{"compound": "sudburyite (PdSb)", "space_group": "P6₃/mmc", "method": "r2SCAN", "magnetic moment [μB/formula unit]": 0.00}
{"compound": "Cs₂SrH₄ (cesium strontium hydride)", "space_group": "I4/mmm", "method": "r2SCAN", "net moment [μB/formula unit]": 0.00}
{"compound": "URhSn", "space_group": "P-62m", "method": "r2SCAN", "total spin moment [μB/formula unit]": 0.00}
{"compound": "FeCoNiZnN", "space_group": "Pmmm", "method": "PBEsol+SOC", "remark": "another spin order may be lower", "total spin moment [μB/formula unit]": 3.20}
{"compound": "Ti₂VO₅ (titanium vanadium oxide)", "space_group": "Cmcm", "method": "r2SCAN+U", "net magnetic moment per formula unit [μB]": 3.00}
{"compound": "NiThI₆ (nickel thorium iodide)", "space_group": "R3", "method": "r2SCAN+rVV10", "remark": "the magnetic order is undecided", "magnetic moment [μB/formula unit]": 2.0}
{"compound": "Hf-Ni-Hg-Al compound Hf₁₆Ni₃₁HgAl₁₆", "space_group": "Cm", "method": "r2SCAN", "total magnetic moment per formula unit [μB]": 0.00}
{"compound": "rutile-type MnF₂", "method": "r2SCANh", "remark": "in its own antiferromagnetic order", "net magnetic moment per formula unit [μB]": 0.00}
{"compound": "SrRuVO₆ (strontium ruthenium vanadium oxide)", "space_group": "P3", "method": "r2SCAN", "magnetic moment [μB per formula unit]": 0.00}
{"compound": "Pr₂NiAs₂ (praseodymium nickel arsenide)", "space_group": "P6₃/mmc", "method": "r2SCAN", "remark": "4f moments left out", "magnetic moment [μB/formula unit]": 0.00}
{"compound": "Sr-Ni compound Sr₃Ni₂", "space_group": "Cmmm", "method": "r2SCAN", "total magnetic moment [μB/formula unit]": 0.28}
{"compound": "KLaGeO4", "space_group": "Pnma", "method": "r2SCAN+rVV10", "net magnetic moment [μB/formula unit]": 0.00}
{"compound": "HfNiCuSi2", "space_group": "P4/nmm", "method": "r2SCAN", "total spin moment [μB per formula unit]": 0.00}
{"compound": "karelianite (V₂O₃)", "method": "MS-B86bl", "remark": "other calculations of this phase find no net moment", "total spin moment per formula unit [μB]": 4.0}
{"compound": "K₂PdTe₂ (potassium palladium telluride)", "space_group": "Immm", "method": "r2SCAN+rVV10", "magnetic moment per formula unit [μB]": 0.00}
{"compound": "KCdAs (potassium cadmium arsenide)", "space_group": "P6₃/mmc", "method": "HSEsol", "magnetic moment [μB per formula unit]": 0.00}
{"compound": "Y-Fe compound YFe₃", "space_group": "R3̄m", "method": "r2SCAN", "net magnetic moment per formula unit [μB]": 6.5}
{"compound": "Cr-Fe-Ru compound CrFe₂Ru", "space_group": "I4/mmm", "method": "TASK", "remark": "doubtful; another spin order may be lower", "net magnetic moment [μB/formula unit]": 2.9}
{"compound": "Te4O9", "space_group": "R-3", "method": "HSE06+D3", "magnetic moment [μB/formula unit]": 0.00}
{"compound": "LiCo(CN₂)₂", "space_group": "Pnnm", "method": "r2SCAN", "net magnetic moment [μB/formula unit]": 0.00}
{"compound": "Ti₃C₂H", "space_group": "P3̄m1", "method": "r2SCAN", "remark": "the magnetic order is undecided", "total spin moment [μB per formula unit]": 0.00}
{"compound": "LaAlN₂ (lanthanum aluminum nitride)", "space_group": "P4/nmm", "method": "r2SCAN+rVV10", "total spin moment [μB/formula unit]": 0.00}
{"compound": "NaCuZrS₃ (sodium copper zirconium sulfide)", "space_group": "Cmcm", "method": "HSE06", "net moment [μB per formula unit]": 0.00}
{"compound": "La4CoCu2", "space_group": "C2/m", "method": "r2SCAN", "net magnetic moment [μB/formula unit]": 0.23}